Computed values

BaCdH2O2At2 (Cm) by LDA => cell volume V 371.4 Å³, number of atoms in the cell 16
TiGeRuO6 (P-1) by r2SCAN => cell volume V 727.9 Å³, number of formula units Z 8
ZrVSiGe (Pmm2) by PET-MAD-S 1.6 (machine-learned potential) => cell volume V 130.5 Å³, number of atoms in the cell 8
KLiCdTe2 (potassium lithium cadmium telluride) (I-4m2) by N12-SX => cell volume V (10 atoms) 311.8 Å³
Sr11PdTa8O32 (strontium palladium tantalum oxide) (P2) by HSE06 => cell volume V (52 atoms) 785.7 Å³
Ni2WSi (nickel tungsten silicide) (P3m1) by r2SCAN => cell volume V 142.0 Å³, number of atoms in the cell 12
Cu2NiAlS4 (copper nickel aluminum sulfide) (P-42m) by r2SCAN => cell volume V 142.6 Å³, number of atoms in the cell 8
Cs2BaI4 (C2/m) by r2SCAN => cell volume V 747.4 Å³, number of formula units Z 2
Cs2Hg6S7 (cesium mercury sulfide) (P42nm) by MS2 => cell volume V 837.6 Å³, number of formula units Z 2
CoCdO3 (cobalt cadmium oxide) (C2/c) by PBE => cell volume V (40 atoms) 461.4 Å³
Ga2TeSSe (Cc) by LC-ωPBE => cell volume V 561.5 Å³, number of formula units Z 4
barium bromosilicate (C2/c) by r2SCAN+rVV10 => cell volume V 1711 Å³, number of formula units Z 4
MgAs2P2 (P41212) by r2SCAN+rVV10 => cell volume V 426.2 Å³, number of formula units Z 4, volume per atom 21.31 Å³
MgZnLa4O8 (magnesium zinc lanthanum oxide) (Cmmm) by PBEsol => cell volume V 376.6 Å³, number of formula units Z 2
Sc2InGaO6 (Cm) by SevenNet-0+D3(BJ) (machine-learned potential) => cell volume V 239.8 Å³, number of atoms in the cell 20
RbScMo2O8 (rubidium scandium molybdenum oxide) (P-3m1) by r2SCAN => cell volume V (Z = 1) 220.9 Å³
CaMg2Al2N4 (Cm) by PET-OMAD-S (machine-learned potential) => cell volume V (18 atoms) 215.4 Å³
RuGe (ruthenium germanide) (Pnma) by r2SCAN+rVV10 => cell volume V 116.5 Å³, number of atoms in the cell 8, volume per atom 14.57 Å³
UCo2Ge2 (uranium cobalt germanide) (I4/mmm) by r2SCAN => cell volume V 160.2 Å³, number of atoms in the cell 10
zircon-type uranium orthosilicate by r2SCAN+U => cell volume V (24 atoms) 307.0 Å³, volume per atom 12.79 Å³
Mg(ClO2)2·6H2O (P42/nmc) by r2SCAN+rVV10 => cell volume V 528.5 Å³, number of formula units Z 2
Sn2GeSeTe2 (P-3m1) by PBE => cell volume V 175.3 Å³, number of formula units Z 1
Al2Cu (P4/mmm) by AM05 => cell volume V 47.70 Å³, number of atoms in the cell 3
NbPdSi (niobium palladium silicide) (P-62m) by MACE-MPA-0 (machine-learned potential) => cell volume V 135.0 Å³, number of formula units Z 3